Simulation summary

IrNbNiRu (space group Pmmm, No. 47) was studied in r²SCAN, where its reflection dip wavelength λ_dip equals 400 nm and its R at the reflectance dip equals 63 %.
Within BEEF-vdW, a two-dimensional crystal of INU (space group P4/nmm, No. 129) (2-layer slab) is found to have an energy of cleavage of 0.19 J/m².
Within r²SCAN + spin-orbit coupling, p-type carriers in LGS (space group P3, No. 143) (remark: The holes are so heavy that they may hop rather than move in bands, which the calculation assumes) is found to have a thermoelectric power at 600 K and a carrier density of 1e+18 cm⁻³ of 817 μV/K, a thermoelectric power at 600 K and a carrier density of 1e+19 cm⁻³ of 618 μV/K, a thermoelectric power at 600 K and a carrier density of 1e+20 cm⁻³ of 420 μV/K and a thermoelectric power at 600 K and a carrier density of 1e+21 cm⁻³ of 221 μV/K.
Within r²SCAN with HSE06 band edges, a H vacancy in collinsite (Ca2Mg(PO4)2·2H2O) (atomic position 2i: 0.08, 0.17, 0.68) is found to have a number of unpaired spins in charge state +1 of 0.00, a number of unpaired spins in charge state 0 of 1 and a number of unpaired spins in charge state -1 of 0.00.
Rb2CoF4 (space group I4/mmm) (spins ferromagnetic) was studied in LDA, where its density of electronic states g(E) within roughly 0.4 eV on either side of the Fermi level equals 0.530 states/eV per atom, its spin polarization around the Fermi energy equals -97.96 % and its largest local magnetic moment (spin contribution) equals 2.649 μ_B.
Within r²SCAN+rVV10, C10H10N4PtS4 (space group P-1, No. 2) is found to have an average QTAIM atomic volume of Pt of 19.1 Å^3, an average QTAIM atomic volume of C of 8.8 Å^3, an average QTAIM atomic volume of N of 17.5 Å^3, an average QTAIM atomic volume of H of 6.6 Å^3 and an average QTAIM atomic volume of S of 24.8 Å^3.
AgNpS4Sb (space group Imma, No. 74) was studied in r²SCAN+rVV10, where its E_form equals -0.90 eV per atom.
MnPtCuGa (space group F-43m) was studied in r²SCAN, where its plasma energy equals 7.04 eV, its square root of the mean-square Fermi velocity equals 8.52 ×10⁵ m/s, its figure of merit ρ_0λ equals 8.92 ×10⁻¹⁶ Ω m² and its spin polarization P of the electric current equals 40 %.
The (001) surface plane of GdS3Sc (space group Pnma, No. 62) (top layer 2 S, then S, from the bulk band edges) was studied in HSE06, where its surface electron affinity (EA) equals 3.48 eV.
Ga5GeMg6 (space group Cmmm, No. 65) was studied in r²SCAN, where its Mg–Ga nearest-neighbor distance equals 2.90 Å and its Mg–Ge nearest-neighbor distance equals 2.90 Å.
AlMnRhTi (space group I-4m2, No. 119) was studied in r²SCAN, where its E_hull equals 27 meV/atom, its E_coh equals 4.90 eV per atom and its density ρ equals 6.74 g/cc.
Within r²SCAN with HSE06 band edges, a Li-on-Zn substitution in copper zinc tin sulphide (space group Pmn2_1, No. 31) is found to have a (0/-) acceptor level above the valence band of 0.07 eV and a (0/-) acceptor level below the conduction band of 1.15 eV.
Within HSE06, the O 1s XPS peak of thallium(I) metaborate (space group P4_1, No. 76) is found to have an E_B referred to the valence-band maximum (VBM) of 528.20 eV.
Ge6Si3Sn (space group Cm, No. 8) ([010]–[100] shear strain: +1.12%) was studied in r²SCAN, where its frequency of the lowest Γ-point optical mode (negative values denote imaginary frequencies) equals 70.14 cm⁻¹.
B2K2S7 (space group C2/c, No. 15) was studied in r²SCAN, where its CBM effective mass equals 0.99 m₀.
Within r²SCAN + spin-orbit coupling, n-type conduction in aluminium antimonide (space group P4_2/mnm, No. 136) (remark: The undoped crystal's own electrons and holes change the coefficient by 10 μV/K or more up to 10¹⁸ per cm³ at 900 K, and the second set's often at heavier doping and lower temperature too. Those values hang on the gap, and on giving electrons and holes the same relaxation time. r2SCAN usually makes a gap too narrow. HSE06 gives these bands a gap of 1.12 eV) is found to have a maximum PF/τ at 300 K with a Seebeck coefficient of at least 100 μV/K in magnitude of 4.4 ×10¹⁰ W/(m K² s) and a maximum PF/τ at 600 K with a Seebeck coefficient of at least 100 μV/K in magnitude of 27 ×10¹⁰ W/(m K² s).